Calculated properties

At the r2SCAN+rVV10 level, amorphous Al79Nb21 oxide (remark: a learned potential made the glass; this method failed its lab check; its conductivities tend to be low) shows a thermal conductivity at 100 K from Allen-Feldman theory of 0.495 W m⁻¹ K⁻¹, a thermal conductivity at 150 K from Allen-Feldman theory of 0.774 W m⁻¹ K⁻¹, a thermal conductivity at 200 K from Allen-Feldman theory of 0.988 W m⁻¹ K⁻¹, a thermal conductivity at 250 K from Allen-Feldman theory of 1.15 W m⁻¹ K⁻¹, a thermal conductivity at 400 K from Allen-Feldman theory of 1.42 W m⁻¹ K⁻¹ and a thermal conductivity at 500 K from Allen-Feldman theory of 1.50 W m⁻¹ K⁻¹.
According to r2SCAN+rVV10, amorphous Ga7Se93 (remark: a learned potential made the glass; this method failed its lab check; its conductivities tend to be low) has a thermal conductivity at 100 K from Allen-Feldman theory of 0.129 W m⁻¹ K⁻¹, a thermal conductivity at 150 K from Allen-Feldman theory of 0.135 W m⁻¹ K⁻¹, a thermal conductivity at 200 K from Allen-Feldman theory of 0.138 W m⁻¹ K⁻¹, a thermal conductivity at 250 K from Allen-Feldman theory of 0.139 W m⁻¹ K⁻¹, a thermal conductivity at 400 K from Allen-Feldman theory of 0.141 W m⁻¹ K⁻¹ and a thermal conductivity at 500 K from Allen-Feldman theory of 0.141 W m⁻¹ K⁻¹.
According to r2SCAN+rVV10, amorphous Ge27Ag18Te30Se25 (remark: a learned potential made the glass; this method failed its lab check; its conductivities tend to be low) has a thermal conductivity at 100 K from Allen-Feldman theory of 0.158 W m⁻¹ K⁻¹, a thermal conductivity at 150 K from Allen-Feldman theory of 0.166 W m⁻¹ K⁻¹, a thermal conductivity at 200 K from Allen-Feldman theory of 0.169 W m⁻¹ K⁻¹, a thermal conductivity at 250 K from Allen-Feldman theory of 0.170 W m⁻¹ K⁻¹, a thermal conductivity at 400 K from Allen-Feldman theory of 0.172 W m⁻¹ K⁻¹ and a thermal conductivity at 500 K from Allen-Feldman theory of 0.172 W m⁻¹ K⁻¹.
At the r2SCAN+rVV10 level, amorphous Sb23Ga17Se60 (remark: a learned potential made the glass; this method failed its lab check; its conductivities tend to be low) shows a thermal conductivity at 600 K from Allen-Feldman theory of 0.182 W m⁻¹ K⁻¹.
At the r2SCAN+rVV10 level, amorphous Al0.5Hf0.5O1.317N0.289 (remark: a learned potential made the glass; this method failed its lab check; its conductivities tend to be low) shows a thermal conductivity at 600 K from Allen-Feldman theory of 1.03 W m⁻¹ K⁻¹.
At the r2SCAN+rVV10 level, amorphous 64.9HfO2-16.9Y2O3-12.2La2O3-6.1Al2O3 (mol%) (remark: a learned potential made the glass; this method failed its lab check; its conductivities tend to be low) shows a thermal conductivity at 600 K from Allen-Feldman theory of 0.922 W m⁻¹ K⁻¹.
According to r2SCAN+rVV10, amorphous As16In8Te76 (remark: a learned potential made the glass; this method failed its lab check; its conductivities tend to be low) has a thermal conductivity at 600 K from Allen-Feldman theory of 0.128 W m⁻¹ K⁻¹.
According to r2SCAN+rVV10, amorphous Sb50Ge17Se33 (remark: a learned potential made the glass; this method failed its lab check; its conductivities tend to be low) has a thermal conductivity at 600 K from Allen-Feldman theory of 0.158 W m⁻¹ K⁻¹.